Simulation summary

a-Ti0.9Nb0.1O1.25N0.53/GaN stack by r2SCAN with hybrid band edges (remark: a learned potential made the glass) → hole tunneling barrier -0.071 eV
W5N6 (P63/mcm) by r2SCAN meta-GGA → ε″ (interband, 0.5 eV) 22, ε″ (interband, 0.75 eV) 14, ε″ (interband, 1 eV) 14, ε″ (interband, 1.25 eV) 17, ε″ (interband, 1.5 eV) 19, ε″ (interband, 2 eV) 18
AlHf2 (I4/mcm) by r2SCAN meta-GGA → atomic volume 20.2 Å3/atom
Sc2Y2Ge2C (I4/mmm) by r2SCAN meta-GGA → ρλ product along the least favorable axis 264 ×10⁻¹⁶ Ω m²
chalcopyrite GaAgSe2 by r2SCAN + spin-orbit coupling (remark: The undoped crystal's own electrons and holes change the coefficient by 10 μV/K or more up to 10¹⁸ per cm³ at 900 K, and the second set's often at heavier doping and lower temperature too. Those values hang on the gap, and on giving electrons and holes the same relaxation time. r2SCAN usually makes a gap too narrow. HSE06 gives these bands a gap of 1.41 eV) → conductivity-to-relaxation-time ratio (undoped, a direction, 600 K) 0.00094 ×10¹⁸ per Ω m s, conductivity-to-relaxation-time ratio (undoped, a direction, 900 K) 0.030 ×10¹⁸ per Ω m s, intrinsic σ/τ along c at 600 K 0.0011 ×10¹⁸ per Ω m s, intrinsic σ/τ along c at 900 K 0.033 ×10¹⁸ per Ω m s
ordered Cd0.6Zn0.4Te0.2Se0.8 (Imm2) by r2SCAN+rVV10 → atomic volume 26.8 Å3/atom
chalcopyrite ZnSiP2 (I-42d) by optB88-vdW → C33 133 GPa, C44 71.0 GPa, C66 68.4 GPa
C10H6O4N4 (Fmmm) by r2SCAN+rVV10 → pressure coefficient of the band gap dE_g/dP -127 meV/GPa, theoretical dE_g/d ln V 2.41 eV, theoretical slope of the minimum direct gap vs. ln(V/V0) 2.05 eV, modulus of hydrostatic compression 19.0 GPa
ordered Hf0.25Ti0.75N (Pm-3m) by r2SCAN meta-GGA → Vzz at the Hf nucleus 0.00 ×10²¹ V/m², Vzz at the Ti nucleus 0.29 ×10²¹ V/m², asymmetry parameter of the electric field gradient at Ti 0.00, Ti quadrupolar coupling magnitude 1.76 MHz, frequency of the uppermost Ti NQR line 0.377 MHz
BiAgSr2 (Fm-3m) by HSE06 + spin-orbit coupling → intrinsic carrier concentration at 300 K 5e+18 cm⁻³, intrinsic carrier concentration at 600 K 2.6e+19 cm⁻³, intrinsic carrier concentration at 900 K 6.9e+19 cm⁻³
antifluorite Li2O, Li-site vacancy (V_Li), in the growth limit that most favours this defect by r2SCAN with HSE06 band edges (remark: further charges may be stable) → E_f(q = 0, EF = E_VBM) 1.07 eV, E_f(q = -1, EF = E_VBM) 2.67 eV
InMgSiN3 (P21) by r2SCAN meta-GGA → formation energy -0.87 eV/atom
Ti3GeO8 (P2/m) by HSE06 hybrid DFT → magnetization M 0.00 μB/atom
monoclinic Co2NiSe4 (C2/m) by PBEsol+DMFT at 600 K with a fixed double counting → spectral weight on magnetic ions normalised to the total at the poorer edge of the DMFT energy gap, assigned 0 if there is no gap or a broad band sets it 0.00 %
FeH3C4PO4 (Cc) by HSE06 hybrid DFT → theoretical minimum direct band gap 4.86 eV, theoretical band gap with SOC 4.81 eV
Zn2B2O5 (P-1) by r2SCAN meta-GGA → modulus of hydrostatic compression 119 GPa
beta-V2Zn2O7 (C2/m) by r2SCAN meta-GGA (remark: has imaginary modes; without LO-TO splitting) → highest-frequency Γ mode without LO–TO splitting 923 1/cm
AlNi2Ce (P63/mmc) by r2SCAN meta-GGA → modulus of rigidity 43 GPa, Young's modulus of elasticity 114 GPa
Sr3B2S6 (C2/c) by r2SCAN meta-GGA → mean LO phonon frequency ωLO 29 meV
NdBiAl2O6 (Imm2) by the Bethe-Salpeter equation (on r2SCAN's bands) → Eb^BSE (lowest singlet exciton) 0.270 eV, oscillator strength f of the lowest-energy bright exciton, maximized over light polarization 5.4 per nm³, total oscillator strength f_tot of the first bright exciton 1.80 per nm³, energy difference ΔE between the first non-dark singlet state and the lowest singlet state 0.000 meV, energy offset ΔE of the lowest optically bright exciton from the lowest singlet state 0.000 meV
TaNi2 (Fd-3m) by DFT (PBEsol) → lowest zone-centre optic mode frequency (negative when imaginary) 92.20 1/cm
Pt2BaS4 (P21/m) by r2SCAN meta-GGA → E_hull 0.0 meV per atom, crystal binding energy relative to isolated atoms 4.65 eV/atom, theoretical density 6.87 g/cm3, ΔHf (incl. SOC) -1.026 eV/atom
(100)-oriented CrScF6 surface (Fm-3m), terminated by F over ScCrF4, from the bulk band edges by r2SCAN+U → E_vac − E_VBM 8.97 eV
KPuF4 (P4/mmm) by r2SCAN shifted to the HSE06 gap → refractive index in the long-wavelength limit 1.51, high-frequency dielectric constant ε∞ 2.27, refractive index at 589 nm 1.52, zero-frequency electronic birefringence Δn(0) 0.035, optical anisotropy Δn (589 nm) 0.038, reciprocal dispersive power 81
crystalline Al on amorphous ZrO2 with 2 O/nm² between them by r2SCAN with HSE06 band edges (remark: a learned potential made the glass; doubtful) → hole barrier height 4.26 eV
FePd9Ag2 (P4/mmm), neutral Ag vacancy, 24-atom cell, from the pure elements by MS0 (remark: doubtful: it includes the strain energy of another functional's geometry) → formation energy 1.34 eV
Ga2AgNaO4 (I-4) by r2SCAN meta-GGA → average net Bader charge per Na atom 0.88 e, average net Bader charge per Ag atom 0.58 e, average net Bader charge per Ga atom 1.91 e, average net Bader charge per O atom -1.32 e
BaGeTeO6 (P312), Ba-site vacancy (V_Ba) by r2SCAN with HSE06 band edges → PL FWHM (300 K, electron capture, initial charge -1) 0.84 eV
CsCl-type FeSi, +2% equibiaxial strain in (111) by LAK → near-Fermi-level density of states (DOS, window half-width ≈ 0.2 eV) 0.183 states/eV per atom, energy relative to the unstrained structure 9.736 meV per atom, mean in-plane normal stress in the tension-positive convention 7.623 GPa
InNa2K3Br6 (C2/m) by r2SCAN+rVV10 → electron effective mass along b 0.51 m_e, electron effective mass at 26° from c* 1.0 m_e, electron effective mass along a direction 4° from [10−1] 2.8 m_e
Fr2Sn3Te5 (C2/m) by r2SCAN+rVV10 → average net Bader charge per Fr atom 0.77 e, average net Bader charge per Sn atom 0.70 e, average net Bader charge per Te atom -0.73 e
C8H8N2O2 (C2/c), P = 4.5 GPa by HSE06+D3(BJ) → theoretical energy gap 3.29 eV